First-principles data

Ta2Co2Au (P4/mbm) by DFT (r2SCAN) -> formation energy relative to the convex hull 31 meV atom⁻¹, cohesive energy of the solid 5.89 eV/atom, DOS at EF 0.59 per eV per atom, bare Sommerfeld coefficient 6.95 mJ/(mol K²), density 15.38 g/cm³, E_form (SOC) -0.154 eV/atom
AgLa6Ni (I4/mmm, no. 139) by DFT (r2SCAN) -> formation energy relative to the convex hull 60 meV atom⁻¹, cohesive energy of the solid 3.98 eV/atom, DOS at EF 1.13 per eV per atom, bare Sommerfeld coefficient 21.36 mJ/(mol K²), density 6.56 g/cm³
Ti5Ga2Te2 (Cmce) by DFT (r2SCAN) -> formation energy relative to the convex hull 26 meV atom⁻¹, cohesive energy of the solid 4.36 eV/atom, DOS at EF 0.43 per eV per atom, bare Sommerfeld coefficient 9.00 mJ/(mol K²), density 6.39 g/cm³, E_form (SOC) -0.622 eV/atom
MgCrRu2 (P4/mmm) by DFT (r2SCAN) -> formation energy relative to the convex hull 117 meV atom⁻¹, cohesive energy of the solid 4.39 eV/atom, DOS at EF 0.76 per eV per atom, bare Sommerfeld coefficient 7.12 mJ/(mol K²), density 8.39 g/cm³
CaGeNb (P4/nmm, no. 129) by DFT (r2SCAN) -> formation energy relative to the convex hull 70 meV atom⁻¹, cohesive energy of the solid 4.68 eV/atom, DOS at EF 0.53 per eV per atom, bare Sommerfeld coefficient 3.72 mJ/(mol K²), density 5.16 g/cm³
La5MgIn3 (P63/mcm) by DFT (r2SCAN) -> formation energy relative to the convex hull 40 meV atom⁻¹, cohesive energy of the solid 3.64 eV/atom, DOS at EF 0.72 per eV per atom, bare Sommerfeld coefficient 15.30 mJ/(mol K²), density 6.12 g/cm³
AlGa3Sc2 (Fmmm, no. 69) by DFT (r2SCAN) -> formation energy relative to the convex hull 16 meV atom⁻¹, cohesive energy of the solid 3.95 eV/atom, DOS at EF 0.36 per eV per atom, bare Sommerfeld coefficient 5.10 mJ/(mol K²), density 5.13 g/cm³
Ag2F5Ni (Pbam, no. 55) by r2SCAN+U -> formation energy relative to the convex hull 36 meV atom⁻¹, DOS at EF 0.17 per eV per atom, bare Sommerfeld coefficient 3.20 mJ/(mol K²), density 6.35 g/cm³
Ag5Al4 (P-1, no. 2) by DFT (r2SCAN) -> formation energy relative to the convex hull 21 meV atom⁻¹, cohesive energy of the solid 3.22 eV/atom, DOS at EF 0.19 per eV per atom, bare Sommerfeld coefficient 4.05 mJ/(mol K²), density 7.28 g/cm³
BiSb2Y3 (Immm, no. 71) by r2SCAN+rVV10 -> formation energy relative to the convex hull 1 meV atom⁻¹, cohesive energy of the solid 4.84 eV/atom, DOS at EF 0.11 per eV per atom, bare Sommerfeld coefficient 1.62 mJ/(mol K²), density 6.62 g/cm³, E_form (SOC) -1.312 eV/atom
Mn2Sc (Cmcm, no. 63) by DFT (r2SCAN) -> formation energy relative to the convex hull 7 meV atom⁻¹, cohesive energy of the solid 3.63 eV/atom, DOS at EF 0.76 per eV per atom, bare Sommerfeld coefficient 5.37 mJ/(mol K²), density 5.12 g/cm³
NZr2 (R-3m, no. 166) by DFT (r2SCAN) -> formation energy relative to the convex hull 76 meV atom⁻¹, cohesive energy of the solid 6.69 eV/atom, DOS at EF 0.34 per eV per atom, bare Sommerfeld coefficient 2.40 mJ/(mol K²), density 6.63 g/cm³
SrCa2Pd2 (P4/mbm) by DFT (r2SCAN) -> formation energy relative to the convex hull 63 meV atom⁻¹, cohesive energy of the solid 3.36 eV/atom, DOS at EF 0.29 per eV per atom, bare Sommerfeld coefficient 3.35 mJ/(mol K²), density 4.73 g/cm³
Nb2Co3Rh3 (Pmmm) by DFT (r2SCAN) -> formation energy relative to the convex hull 28 meV atom⁻¹, cohesive energy of the solid 5.71 eV/atom, DOS at EF 0.54 per eV per atom, bare Sommerfeld coefficient 10.24 mJ/(mol K²), density 10.35 g/cm³
LaYRhGe (Amm2) by DFT (r2SCAN) -> formation energy relative to the convex hull 56 meV atom⁻¹, cohesive energy of the solid 5.24 eV/atom, DOS at EF 0.64 per eV per atom, bare Sommerfeld coefficient 6.04 mJ/(mol K²), density 6.98 g/cm³
PbHgMnO4 (Imma) by r2SCAN+U -> formation energy relative to the convex hull 169 meV atom⁻¹, DOS at EF 0.10 per eV per atom, bare Sommerfeld coefficient 1.61 mJ/(mol K²), density 8.73 g/cm³, E_form (SOC) -1.144 eV/atom
GaLaY (Pnma, no. 62) by DFT (r2SCAN) -> formation energy relative to the convex hull 2 meV atom⁻¹, cohesive energy of the solid 4.16 eV/atom, DOS at EF 0.37 per eV per atom, bare Sommerfeld coefficient 2.61 mJ/(mol K²), density 5.66 g/cm³
Fe3Si2W (P4/mmm, no. 123) by DFT (r2SCAN) -> formation energy relative to the convex hull 138 meV atom⁻¹, cohesive energy of the solid 5.33 eV/atom, DOS at EF 0.37 per eV per atom, bare Sommerfeld coefficient 5.22 mJ/(mol K²), density 10.07 g/cm³, E_form (SOC) -0.106 eV/atom
Cu2RuSc3 (P4/mmm, no. 123) by DFT (r2SCAN) -> formation energy relative to the convex hull 0.0 meV atom⁻¹, cohesive energy of the solid 4.78 eV/atom, DOS at EF 0.60 per eV per atom, bare Sommerfeld coefficient 8.52 mJ/(mol K²), density 5.99 g/cm³
Li5Pd6Ge (Cmmm) by DFT (r2SCAN) -> formation energy relative to the convex hull 0.0 meV atom⁻¹, cohesive energy of the solid 3.54 eV/atom, DOS at EF 0.21 per eV per atom, bare Sommerfeld coefficient 5.9 mJ/(mol K²), density 7.88 g/cm³
Cu2S3Sc (C2/m, no. 12) by DFT (r2SCAN) -> formation energy relative to the convex hull 91 meV atom⁻¹, cohesive energy of the solid 4.45 eV/atom, DOS at EF 0.58 per eV per atom, bare Sommerfeld coefficient 8.22 mJ/(mol K²), density 4.01 g/cm³
B2MnTi2 (P4/mbm, no. 127) by DFT (r2SCAN) -> formation energy relative to the convex hull 0.0 meV atom⁻¹, cohesive energy of the solid 5.74 eV/atom, DOS at EF 0.26 per eV per atom, bare Sommerfeld coefficient 3.05 mJ/(mol K²), density 5.54 g/cm³
CuPd6Pt5 (Cmmm, no. 65) by DFT (r2SCAN) -> formation energy relative to the convex hull 22 meV atom⁻¹, cohesive energy of the solid 4.79 eV/atom, DOS at EF 1.61 per eV per atom, bare Sommerfeld coefficient 45.6 mJ/(mol K²), density 15.69 g/cm³, E_form (SOC) -0.053 eV/atom
B2Rh5SiY2 (P4/mbm, no. 127) by DFT (r2SCAN) -> formation energy relative to the convex hull 42 meV atom⁻¹, cohesive energy of the solid 6.12 eV/atom, DOS at EF 0.19 per eV per atom, bare Sommerfeld coefficient 4.5 mJ/(mol K²), density 8.88 g/cm³
B2CrW (I-4m2, no. 119) by DFT (r2SCAN) -> formation energy relative to the convex hull 0.0 meV atom⁻¹, cohesive energy of the solid 6.36 eV/atom, DOS at EF 0.27 per eV per atom, bare Sommerfeld coefficient 2.56 mJ/(mol K²), density 11.25 g/cm³, E_form (SOC) -0.395 eV/atom
Ba2CaSe4Y (P2/m, no. 10) by r2SCAN+rVV10 -> formation energy relative to the convex hull 24 meV atom⁻¹, cohesive energy of the solid 5.00 eV/atom, DOS at EF 0.25 per eV per atom, bare Sommerfeld coefficient 4.64 mJ/(mol K²), density 5.07 g/cm³
Ga3Pt12V (P4/mmm, no. 123) by DFT (r2SCAN) -> formation energy relative to the convex hull 4 meV atom⁻¹, cohesive energy of the solid 5.58 eV/atom, DOS at EF 0.66 per eV per atom, bare Sommerfeld coefficient 25.1 mJ/(mol K²), density 18.13 g/cm³, E_form (SOC) -0.468 eV/atom
Al5NiY3 (P-62m, no. 189) by DFT (r2SCAN) -> formation energy relative to the convex hull 4 meV atom⁻¹, cohesive energy of the solid 4.49 eV/atom, DOS at EF 0.28 per eV per atom, bare Sommerfeld coefficient 6.03 mJ/(mol K²), density 4.24 g/cm³
B2Co3Hf (P6/mmm, no. 191) by DFT (r2SCAN) -> formation energy relative to the convex hull 47 meV atom⁻¹, cohesive energy of the solid 5.98 eV/atom, DOS at EF 0.33 per eV per atom, bare Sommerfeld coefficient 4.62 mJ/(mol K²), density 10.4 g/cm³, E_form (SOC) -0.488 eV/atom
YbNi4B (P6/mmm) by DFT (r2SCAN) -> formation energy relative to the convex hull 0.0 meV atom⁻¹, cohesive energy of the solid 4.86 eV/atom, DOS at EF 1.06 per eV per atom, bare Sommerfeld coefficient 15.00 mJ/(mol K²), density 9.65 g/cm³
Cr3Mn (P4/mmm, no. 123) by DFT (r2SCAN) -> formation energy relative to the convex hull 23 meV atom⁻¹, cohesive energy of the solid 3.40 eV/atom, DOS at EF 0.47 per eV per atom, bare Sommerfeld coefficient 4.48 mJ/(mol K²), density 6.49 g/cm³
Ag3F7Sc (Cm, no. 8) by DFT (r2SCAN) -> formation energy relative to the convex hull 43 meV atom⁻¹, cohesive energy of the solid 4.01 eV/atom, DOS at EF 0.54 per eV per atom, bare Sommerfeld coefficient 13.9 mJ/(mol K²), density 5.39 g/cm³